DFT results

the trigonal Cu3In2(11-20) surface in P-3m1 was studied in the study of adsorption in the RPA (on RPBE's orbitals and structures), where its RPA site-preference energy of CO (top minus best other site) equals -0.04 eV.